Task: estimate the LDA result for Mg2YSbO6 (R3) (+3.6% shear strain between [0001] and [1-100]).
Answer: calculated electronic band gap 3.48 eV

Task: estimate the r²SCAN+rVV10 with HSE06 band edges result for MgF2(110) on PtO2(110).
Answer: VBM of MgF2 relative to PtO2 -3.40 eV and CBM of MgF2 relative to PtO2 4.12 eV

Task: estimate the r2SCAN result for CeYSeS (No. 160).
Answer: ε1 at 633 nm -4.3 and dielectric loss factor ε″ at 633 nm wavelength 5.4

Task: estimate the r²SCAN+rVV10 result for Pb substituting for Sn in SnTe (Pnma) (1 in 16).
Answer: substitutional energy -0.33 eV

Q: What does r²SCANh give for In2AlPSb2 (P3m1)?
A: The calculated max. energy gap near EF is 0.252 eV and the calculated ε(lowest unoccupied) − ε(highest occupied) is 0.252 eV.

Q: What does r2SCAN give for RhAsS (No. 29) (remark: signs depend on the cell's orientation)?
A: The purely electronic Pockels coefficient r33 is 0.02 pm/V, the purely electronic Pockels coefficient r42 is 0.21 pm/V, the purely electronic Pockels coefficient r23 is 0.21 pm/V, the purely electronic Pockels coefficient r13 is -0.06 pm/V and the purely electronic Pockels coefficient r51 is -0.06 pm/V.

Task: estimate the r2SCAN result for La8IrGe2 (C2/m).
Answer: Drude plasma frequency 1.46 eV, r.m.s. Fermi speed 1.84 ×10⁵ m/s, resistivity–mean free path product (ρλ) 46.6 ×10⁻¹⁶ Ω m², minimum plasma energy ħω_p 1.05 eV, maximum plasma energy ħω_p 1.83 eV and resistivity × MFP along the best axis 31.9 ×10⁻¹⁶ Ω m²

Task: estimate the r²SCAN with spin–orbit coupling result for CB electrons in IO2F (No. 19).
Answer: maximum power factor divided by relaxation time at 300 K 4.8 ×10¹⁰ W/(m K² s), maximum power factor divided by relaxation time at 600 K 13 ×10¹⁰ W/(m K² s) and maximum power factor divided by relaxation time at 900 K 23 ×10¹⁰ W/(m K² s)

Q: What does r2SCAN give for the (1 1 0) surface of Sc2VO4(AsO4) (No. 119) (2 O termination above ScV, from the bulk band edges)?
A: The valence band maximum below the vacuum level is 8.36 eV.

Q: What does r2SCAN give for RhPd6Pt5 (No. 71)?
A: The net magnetic moment μ is 0.45 μB per atom.

Task: estimate the HSE06 result for CaMgAsN3 (No. 9).
Answer: net magnetic moment μ 0.00 μB per atom

Task: estimate the r2SCAN result for Cd4Al6PoO12 (No. 217).
Answer: shortest Al–O bond length 1.76 Å, shortest Cd–O bond length 2.21 Å and shortest Cd–Po bond length 2.87 Å